Within DFT (r2SCAN), CdPrCsS3 (No. 63) is found to have a unit cell volume (24 atoms) of 742.1 Å³ and a volume per atom of 30.92 Å³. Cu5CaSi (No. 123) was studied in DFT (r2SCAN), where its unit cell volume equals 104.0 Å³ and its number of formula units Z equals 1. Nd2Ir2O7 (Fd-3m) was studied in DFT (r2SCAN), where its unit cell volume equals 1123 Å³ and its number of atoms in the cell equals 88.